Calculated properties

Cu1 Ir2 Si3 Sr2 in Amm2
functional: DFT (r2SCAN)
ε2 at 3 eV excluding the intraband (Drude) term: 8.9
ε2 at 5 eV excluding the intraband (Drude) term: 7.0

Ag1 Cu2 P1 S4 in I-42m
functional: DFT (r2SCAN)
longitudinal piezoelectric e constant maximised over direction: 0.33 C m⁻²
largest longitudinal piezoelectric charge coefficient: 5.2 pC/N
maximum shear piezoelectric charge constant: 11.8 pC/N
magnitude of the hydrostatic piezoelectric coefficient dh: 0.0 pC/N
maximum longitudinal piezoelectric voltage coefficient: 57.1 mV m/N
largest electromechanical coupling k_t²: 1.0 %

Cu2 Te4 W1 in I-42m
functional: r2SCAN+rVV10
electric field gradient (EFG) Vzz at tellurium nuclei: 10.2 ×10²¹ V/m²
Te quadrupolar asymmetry parameter ηQ: 0.95

TaPt9Sn2 in P4/mmm
functional: DFT (r2SCAN)
volume per atom: 16 Å3/atom

Ba3 In4 Pt4 in Immm
functional: DFT (r2SCAN)
volume per atom: 25 Å3/atom

Al1 Mg8 in I4/mmm
functional: rev-vdW-DF2
remark: doubtful: it includes the strain energy of another functional's geometry
formation energy per atom: 0.0 eV/atom

Cu2Si in I41/amd
functional: DFT (r2SCAN)
free-carrier plasma energy without interband screening: 6.62 eV
smallest principal Drude plasma energy ħω_p: 6.09 eV
energy of the lowest-lying plasmon: 18.35 eV
−ε′/ε″ (633 nm): 0.74
αs (opaque sample): 28 %
visible light transmittance of a 10 nm film: 24 %

Tl4PbBi3 in I4/mmm
functional: DFT (r2SCAN)
ρ: 10.87 g cm⁻³
atomization energy per atom: 2.24 eV/atom
electronic density of states at the Fermi level N(EF): 0.607 per eV per atom

Ir2 La3 Pt2 Si4 in Immm
functional: DFT (r2SCAN)
average atomic basin volume of lanthanum from Bader analysis: 20.4 Å^3
average atomic basin volume of iridium from Bader analysis: 21.9 Å^3
average atomic basin volume of platinum from Bader analysis: 26.1 Å^3
average atomic basin volume of silicon from Bader analysis: 15.4 Å^3

Ag1 Ba1 S6 Sn2 in C2/c
functional: r2SCAN+rVV10
remark: elastically unstable
ρ: 4.34 g cm⁻³

Cs2S in Pnma, electrons
functional: r2SCAN + spin-orbit coupling
S (900 K, doping 1e+18 cm⁻³): -572 μV/K
S (900 K, doping 1e+19 cm⁻³): -377 μV/K
S (900 K, doping 1e+20 cm⁻³): -200 μV/K
S (900 K, doping 1e+21 cm⁻³): -61 μV/K

La1 Pd1 Rh1 Sn1 in P-6m2
functional: hybrid DFT (HSE06)
calculated bandgap: 0.0 eV

Al2 As7 B1 Ga4 in R3m
functional: DFT (PBEsol)
lowest zone-centre optic mode frequency (negative when imaginary): 36.01 cm⁻¹

natalyite (NaVSi2O6)
functional: vdW-DF3-opt2
net magnetization: 0.2 μ_B/atom

S1 Se3 Zn4 in P-4m2
functional: DFT (r2SCAN)
formation energy per atom: -0.9 eV/atom

Hf1 La2 O5 in Pnma, conduction electrons
functional: r2SCAN + spin-orbit coupling
S (300 K, doping 1e+18 cm⁻³): -426 μV/K
S (300 K, doping 1e+19 cm⁻³): -234 μV/K
S (300 K, doping 1e+20 cm⁻³): -91 μV/K
S (300 K, doping 1e+21 cm⁻³): -70 μV/K